According to LDA, SbTeCl [P63mc] has a volume of the conventional unit cell of 173.5 Å³ and a number of formula units Z of 2.
At the PBEsol+D3(BJ) level, orthorhombic Al1 Cu1 Se1 Te1 [I2_12_12_1, orthorhombic] shows a volume of the conventional unit cell (16 atoms) of 372.6 Å³ and a volume per atom of 23.29 Å³.
At the GFN1-xTB (tight binding) level, Pd (palladium) shows a volume of the conventional unit cell (4 atoms) of 63.33 Å³.
According to rSCAN, hexagonal Ge1 In1 Sb1 [P6_3mc, hexagonal] has a volume of the conventional unit cell (Z = 2) of 160.2 Å³.